First-principles data

r2SCAN+rVV10, harmonic run on monoclinic TcGa2Sn intermetallic [P21/c] finished: ratio of the lowest phonon gap's upper edge to its lower (1 if there is no gap) by r2SCAN = 1, zero-point energy by r2SCAN = 30.4 meV per atom, vibrational entropy at 298 K by r2SCAN = 138.4 J/(mol K)
r2SCAN, harmonic run on Sc2MoO6 [P321], element: O finished: ratio of the lowest phonon gap's upper edge to its lower (1 if there is no gap) by r2SCAN = 1.01, zero-point energy by r2SCAN = 70.0 meV per atom, vibrational entropy at 298 K by r2SCAN = 158.4 J/(mol K), mean frequency of O's vibrations by r2SCAN = 439 cm⁻¹, mean force constant of O by r2SCAN = 212 N/m, root-mean-square displacement of O along one axis at 0 K by r2SCAN = 0.0552 Å
r2SCAN+rVV10, harmonic run on LaSiTe3 [R-3] finished: ratio of the lowest phonon gap's upper edge to its lower (1 if there is no gap) by r2SCAN = 1.49, zero-point energy by r2SCAN = 25.9 meV per atom, vibrational entropy at 298 K by r2SCAN = 215.5 J/(mol K)
r2SCAN+rVV10, harmonic run on trigonal sodium indium antimonide NaIn7Sb7 [P-3m1] finished: ratio of the lowest phonon gap's upper edge to its lower (1 if there is no gap) by r2SCAN = 1, zero-point energy by r2SCAN = 21.6 meV per atom, vibrational entropy at 298 K by r2SCAN = 664 J/(mol K)
r2SCAN, harmonic run on tetragonal Ga2GeTe [I-42d] finished: ratio of the lowest phonon gap's upper edge to its lower (1 if there is no gap) by r2SCAN = 1, zero-point energy by r2SCAN = 28.1 meV per atom, vibrational entropy at 298 K by r2SCAN = 148.8 J/(mol K)
r2SCAN+rVV10, harmonic run on AsTe [Fm-3m] finished: ratio of the lowest phonon gap's upper edge to its lower (1 if there is no gap) by r2SCAN = 1, zero-point energy by r2SCAN = 17.8 meV per atom, vibrational entropy at 298 K by r2SCAN = 91.6 J/(mol K)
r2SCAN, harmonic run on orthorhombic Ti4CN [Imma] finished: ratio of the lowest phonon gap's upper edge to its lower (1 if there is no gap) by r2SCAN = 1.03, zero-point energy by r2SCAN = 67.5 meV per atom, vibrational entropy at 298 K by r2SCAN = 106.2 J/(mol K)
r2SCAN+rVV10, harmonic run on rhombohedral lead titanium oxide PbTiO3 [R-3] finished: ratio of the lowest phonon gap's upper edge to its lower (1 if there is no gap) by r2SCAN = 1, zero-point energy by r2SCAN = 60.4 meV per atom, vibrational entropy at 298 K by r2SCAN = 116.5 J/(mol K); vs measured: PbTiO3 (macedonite, P4mm): standard entropy = 111.9 J/(mol K) (298.15 K)
r2SCAN, harmonic run on Sr17LaCoTi6Ge2O36 [I4mm] finished: ratio of the lowest phonon gap's upper edge to its lower (1 if there is no gap) by r2SCAN = 1, zero-point energy by r2SCAN = 56.3 meV per atom, vibrational entropy at 298 K by r2SCAN = 1411 J/(mol K)
r2SCAN, harmonic run on Ca2PdGe3 [P6/mmm] finished: ratio of the lowest phonon gap's upper edge to its lower (1 if there is no gap) by r2SCAN = 1, zero-point energy by r2SCAN = 27.7 meV per atom, vibrational entropy at 298 K by r2SCAN = 216.6 J/(mol K)
r2SCAN, harmonic run on orthorhombic Hf2Ba2Ge3O12 [P212121] finished: ratio of the lowest phonon gap's upper edge to its lower (1 if there is no gap) by r2SCAN = 1.36, zero-point energy by r2SCAN = 65.8 meV per atom, vibrational entropy at 298 K by r2SCAN = 433 J/(mol K)
r2SCAN, harmonic run on orthorhombic La2Pd4Zn5 intermetallic [Fmmm] finished: ratio of the lowest phonon gap's upper edge to its lower (1 if there is no gap) by r2SCAN = 1, zero-point energy by r2SCAN = 22.8 meV per atom, vibrational entropy at 298 K by r2SCAN = 449 J/(mol K)
r2SCAN, harmonic run on tetragonal La8Ge5S [I-4], element: S finished: ratio of the lowest phonon gap's upper edge to its lower (1 if there is no gap) by r2SCAN = 1.18, zero-point energy by r2SCAN = 19.9 meV per atom, vibrational entropy at 298 K by r2SCAN = 615 J/(mol K), mean frequency of S's vibrations by r2SCAN = 160 cm⁻¹, mean force constant of S by r2SCAN = 55 N/m, root-mean-square displacement of S along one axis at 0 K by r2SCAN = 0.0643 Å
r2SCAN, harmonic run on orthorhombic lutetium titanium nitride LuTi2N [Cmmm] finished: ratio of the lowest phonon gap's upper edge to its lower (1 if there is no gap) by r2SCAN = 1.19, zero-point energy by r2SCAN = 49.6 meV per atom, vibrational entropy at 298 K by r2SCAN = 100.4 J/(mol K)
r2SCAN, harmonic run on MoSi2-type ZnTi2 finished: ratio of the lowest phonon gap's upper edge to its lower (1 if there is no gap) by r2SCAN = 1, zero-point energy by r2SCAN = 34.8 meV per atom, vibrational entropy at 298 K by r2SCAN = 91.2 J/(mol K)
harmonic phonons (r2SCAN, with PBEsol+U's Born charges) run on cubic perovskite OsKO3 finished: ratio of the lowest phonon gap's upper edge to its lower (1 if there is no gap) by r2SCAN = 1.3, zero-point energy by r2SCAN = 63.4 meV per atom, vibrational entropy at 298 K by r2SCAN = 98.0 J/(mol K), harmonic heat capacity at 298 K by r2SCAN = 98.0 J/(mol K), frequency of the octahedra's tilt by r2SCAN (negative if imaginary) = 155 cm⁻¹
r2SCAN, harmonic run on hexagonal scandium osmium antimonide Sc6OsSb2 [P-62m], element: Os finished: ratio of the lowest phonon gap's upper edge to its lower (1 if there is no gap) by r2SCAN = 1.09, zero-point energy by r2SCAN = 28.8 meV per atom, vibrational entropy at 298 K by r2SCAN = 319.5 J/(mol K), mean frequency of Os's vibrations by r2SCAN = 80 cm⁻¹, mean force constant of Os by r2SCAN = 102 N/m, root-mean-square displacement of Os along one axis at 0 K by r2SCAN = 0.0392 Å
r2SCAN, harmonic run on NiGaSi [F-43m], element: Ni finished: ratio of the lowest phonon gap's upper edge to its lower (1 if there is no gap) by r2SCAN = 1.13, zero-point energy by r2SCAN = 40.3 meV per atom, vibrational entropy at 298 K by r2SCAN = 81.6 J/(mol K), mean frequency of Ni's vibrations by r2SCAN = 209 cm⁻¹, mean force constant of Ni by r2SCAN = 171 N/m, root-mean-square displacement of Ni along one axis at 0 K by r2SCAN = 0.0411 Å
r2SCAN, harmonic run on sodalite-type Al6Ca4O13 finished: ratio of the lowest phonon gap's upper edge to its lower (1 if there is no gap) by r2SCAN = 1.06, zero-point energy by r2SCAN = 80.1 meV per atom, vibrational entropy at 298 K by r2SCAN = 389 J/(mol K)
r2SCAN, harmonic run on monoclinic Ga15CuAs15I [Cm] finished: ratio of the lowest phonon gap's upper edge to its lower (1 if there is no gap) by r2SCAN = 1, zero-point energy by r2SCAN = 32.3 meV per atom, vibrational entropy at 298 K by r2SCAN = 1072 J/(mol K)
r2SCAN, harmonic run on YAlB4 [Cmmm] finished: ratio of the lowest phonon gap's upper edge to its lower (1 if there is no gap) by r2SCAN = 1, zero-point energy by r2SCAN = 91.1 meV per atom, vibrational entropy at 298 K by r2SCAN = 73.2 J/(mol K)
r2SCAN, harmonic run on monoclinic sodium lanthanum gold oxide NaLa2AuO6 [P21/c], element: Au finished: ratio of the lowest phonon gap's upper edge to its lower (1 if there is no gap) by r2SCAN = 1.04, zero-point energy by r2SCAN = 57.4 meV per atom, vibrational entropy at 298 K by r2SCAN = 227 J/(mol K), mean frequency of Au's vibrations by r2SCAN = 201 cm⁻¹, mean force constant of Au by r2SCAN = 765 N/m, root-mean-square displacement of Au along one axis at 0 K by r2SCAN = 0.0258 Å
r2SCAN, harmonic run on MgAl2O4 spinel [Fd-3m] finished: ratio of the lowest phonon gap's upper edge to its lower (1 if there is no gap) by r2SCAN = 1, zero-point energy by r2SCAN = 88.1 meV per atom, vibrational entropy at 298 K by r2SCAN = 79.1 J/(mol K); vs measured: standard entropy = 84.535 J/(mol K) (spinel, 298 K, internally consistent dataset, optimised value)
r2SCAN, harmonic run on monoclinic Ag2SiS3 [P21/c], element: Ag finished: ratio of the lowest phonon gap's upper edge to its lower (1 if there is no gap) by r2SCAN = 1.06, zero-point energy by r2SCAN = 39.2 meV per atom, vibrational entropy at 298 K by r2SCAN = 213.6 J/(mol K), mean frequency of Ag's vibrations by r2SCAN = 65 cm⁻¹, mean force constant of Ag by r2SCAN = 41 N/m, root-mean-square displacement of Ag along one axis at 0 K by r2SCAN = 0.0574 Å
r2SCAN+rVV10, harmonic run on trigonal BaSiTeO6 [P312] finished: ratio of the lowest phonon gap's upper edge to its lower (1 if there is no gap) by r2SCAN = 1.08, zero-point energy by r2SCAN = 79.5 meV per atom, vibrational entropy at 298 K by r2SCAN = 153.9 J/(mol K)
r2SCAN, harmonic run on orthorhombic Ag3Y3Ba2NaTe9 [Cmcm] finished: ratio of the lowest phonon gap's upper edge to its lower (1 if there is no gap) by r2SCAN = 1, zero-point energy by r2SCAN = 17.3 meV per atom, vibrational entropy at 298 K by r2SCAN = 859 J/(mol K)
r2SCAN, harmonic run on orthorhombic dysprosium hafnium sulfide Dy2HfS5 [Pnma] finished: ratio of the lowest phonon gap's upper edge to its lower (1 if there is no gap) by r2SCAN = 1, zero-point energy by r2SCAN = 37.1 meV per atom, vibrational entropy at 298 K by r2SCAN = 243.2 J/(mol K)
r2SCAN, harmonic run on orthorhombic barium yttrium oxide BaY2O4 [Pnma], element: Ba finished: ratio of the lowest phonon gap's upper edge to its lower (1 if there is no gap) by r2SCAN = 1.05, zero-point energy by r2SCAN = 51.1 meV per atom, vibrational entropy at 298 K by r2SCAN = 165.9 J/(mol K), mean frequency of Ba's vibrations by r2SCAN = 112 cm⁻¹, mean force constant of Ba by r2SCAN = 121 N/m, root-mean-square displacement of Ba along one axis at 0 K by r2SCAN = 0.0354 Å
r2SCAN, harmonic run on Zn2AlO2N [Cc] finished: ratio of the lowest phonon gap's upper edge to its lower (1 if there is no gap) by r2SCAN = 1.09, zero-point energy by r2SCAN = 73.0 meV per atom, vibrational entropy at 298 K by r2SCAN = 106.8 J/(mol K)
harmonic phonons (r2SCAN, with PBEsol+U's Born charges) run on monoclinic Ni6Li13Ge5O21F3 [Cm] finished: ratio of the lowest phonon gap's upper edge to its lower (1 if there is no gap) by r2SCAN = 1, zero-point energy by r2SCAN = 69.7 meV per atom, vibrational entropy at 298 K by r2SCAN = 763 J/(mol K), harmonic heat capacity at 298 K by r2SCAN = 902 J/(mol K), harmonic heat capacity per volume at 298 K by r2SCAN = 3.65 MJ/(m³·K)
r2SCAN+rVV10, harmonic run on NaCl-type MgTe, element: Te finished: ratio of the lowest phonon gap's upper edge to its lower (1 if there is no gap) by r2SCAN = 1.2, zero-point energy by r2SCAN = 24.6 meV per atom, vibrational entropy at 298 K by r2SCAN = 78.6 J/(mol K), mean frequency of Te's vibrations by r2SCAN = 90 cm⁻¹, mean force constant of Te by r2SCAN = 71 N/m, root-mean-square displacement of Te along one axis at 0 K by r2SCAN = 0.0408 Å; vs measured: MgTe (phase not stated): standard entropy = 74.48 J/(mol K) (298.15 K)
r2SCAN, harmonic run on LiLa3SnTe3 [P21/m], element: Li finished: ratio of the lowest phonon gap's upper edge to its lower (1 if there is no gap) by r2SCAN = 1, zero-point energy by r2SCAN = 18.4 meV per atom, vibrational entropy at 298 K by r2SCAN = 363.2 J/(mol K), mean frequency of Li's vibrations by r2SCAN = 128 cm⁻¹, mean force constant of Li by r2SCAN = 7 N/m, root-mean-square displacement of Li along one axis at 0 K by r2SCAN = 0.1422 Å